First-principles data

Within HISS, MgY₂ScAs in #123 is found to have a volume of the conventional unit cell (Z = 1) of 149.3 Å³.

TaPtS₄ in #10 was studied in PBE+D3(BJ), where its unit-cell volume (Z = 1) equals 114.4 Å³.

ordered SrPdAuSi₁.₅Ge₀.₅ in #5 was studied in r2SCAN, where its conventional cell volume equals 389.6 Å³, its number of atoms in the cell equals 20 and its volume per atom equals 19.48 Å³.

Ge₅Si₂C in #35 was studied in HSE06, where its unit-cell volume (16 atoms) equals 301.4 Å³.

Within r2SCAN, In2SSe2 in Cm is found to have a unit cell volume of 289.2 Å³ and a number of atoms in the cell of 10.

HfWRuC in #187 was studied in r2SCAN, where its unit-cell volume equals 110.3 Å³ and its number of atoms in the cell equals 8.

LiInPI in #160 was studied in PBE+D3(BJ), where its cell volume (hexagonal axes, 12 atoms) equals 289.3 Å³.

Within r2SCAN, Th₂ScP₂ON in #160 is found to have a unit cell volume (hexagonal axes) of 406.4 Å³ and a number of formula units Z of 3.